## ZrSi2O6 [C222, no. 21]
rigid-ion Morse (force field) results
unit cell volume: 319.3 Å³
number of formula units Z: 2

## InGa2SbAs2 [P3m1, no. 156]
PBE+D3 results
unit cell volume (Z = 1): 164.9 Å³

## Pd6Zn2B [R-3, no. 148]
r²SCAN results
unit cell volume (hexagonal axes): 378.5 Å³
number of formula units Z: 3
volume per atom: 14.02 Å³

## Mg2GeSiN4 [Pc]
GGA-PBE results
unit cell volume: 182.9 Å³
number of atoms in the cell: 16

## fluorite-type PtSn2
GGA-PBE results
unit cell volume (Z = 4): 280.4 Å³

## Au3Ag6In2 [C2/m]
r²SCAN results
unit cell volume (22 atoms): 397.4 Å³
volume per atom: 18.06 Å³

## DyAuGe [P63mc, no. 186]
r²SCAN results
unit cell volume (6 atoms): 124.3 Å³
volume per atom: 20.71 Å³

## Sc3BC3 [P4/mmm]
MS-B86bl results
unit cell volume (Z = 1): 87.93 Å³

## RbY(TeO3)2 [Pnma]
optB86b-vdW results
unit cell volume: 701.6 Å³
number of atoms in the cell: 40

## CrTa8Nb7S8 [P4mm, no. 99]
r²SCAN+rVV10 results
unit cell volume (Z = 1): 408.0 Å³

## lanarkite (Pb2O(SO4))
r²SCAN0 results
unit cell volume: 497.6 Å³
number of atoms in the cell: 32

## Hf3NbTe2 [P4mm, no. 99]
r²SCAN+D4 results
unit cell volume: 144.5 Å³
number of atoms in the cell: 6

## wurtzite CdTe [P63mc]
GGA-PBEsol results
unit cell volume: 135.5 Å³
number of formula units Z: 2

## LiAgIn2Te4 [I-4]
PET-OMAD-S (machine-learned potential) results
unit cell volume: 523.0 Å³
number of formula units Z: 2

## GeSi5C6 [P3m1, no. 156]
PET-MAD-S 1.6 (machine-learned potential) results
unit cell volume: 127.4 Å³
number of formula units Z: 1
volume per atom: 10.62 Å³

## Ga2AlPAs2 [C2, no. 5]
MACE-MPA-0 (machine-learned potential) results
unit cell volume (24 atoms): 542.0 Å³
volume per atom: 22.58 Å³

## CoSbO2(PO4) [P2/c, no. 13]
r²SCAN+U+rVV10 results
unit cell volume (Z = 4): 423.4 Å³

## Mn3Fe [Pmm2, no. 25]
r²SCAN results
unit cell volume: 55.40 Å³
number of atoms in the cell: 4
volume per atom: 13.85 Å³

## RbAsCl6 [F-43m, no. 216]
r²SCAN+rVV10 results
unit cell volume: 925.4 Å³
number of formula units Z: 4

## WCoAl2 [P4/mmm, no. 123]
GGA-PBE results
unit cell volume (4 atoms): 54.12 Å³
volume per atom: 13.53 Å³

## C3H7NO2 [P-1, no. 2]
rVV10 results
remark: doubtful: two programs disagree under rVV10
unit cell volume (Z = 2): 231.8 Å³

## Mg3Ag6Ga [P21/m, no. 11]
r²SCAN results
unit cell volume (Z = 2): 350.8 Å³
volume per atom: 17.54 Å³

## LaRh6Ge4 [P-6m2, no. 187]
r²SCAN results
unit cell volume: 173.4 Å³
number of atoms in the cell: 11

## CoCuZn2Sb2 [I-42d, no. 122]
r²SCAN+rVV10 results
unit cell volume: 412.8 Å³
number of formula units Z: 4

## LiCuGeF6 [P-31c]
r²SCAN results
unit cell volume: 203.4 Å³
number of atoms in the cell: 18

## Ca4AuAgN2 [Amm2, no. 38]
r²SCAN+D3(BJ)-ATM results
unit cell volume (Z = 2): 313.2 Å³
volume per atom: 19.57 Å³

## GeBi3InSe7 [P3m1, no. 156]
rVV10 results
unit cell volume (12 atoms): 338.3 Å³
volume per atom: 28.19 Å³

## EuBr2F [P63/mmc, no. 194]
r²SCAN+rVV10 results
unit cell volume (Z = 2): 196.0 Å³

## Mg2PdH [I4/mcm]
GGA-PBE results
unit cell volume: 235.0 Å³
number of formula units Z: 4

## BaWAs3 [C2/m]
GGA-PBEsol results
unit cell volume: 557.8 Å³
number of atoms in the cell: 20

## AgCoFeF6 [P42nm, no. 102]
PBE+U results
unit cell volume: 246.2 Å³
number of formula units Z: 2

## MnFe4Ni5 [P4/m]
MEAM (force field) results
unit cell volume: 115.4 Å³
number of formula units Z: 1